Computed values

compound  space group  theory  result
cation-ordered wurtzite WZn3N4  -  HSEsol  volume of the conventional unit cell 191.5 Å³; number of atoms in the cell 16
orthorhombic SnIrHf  No. 62  mBEEF  volume of the conventional unit cell (12 atoms) 225.2 Å³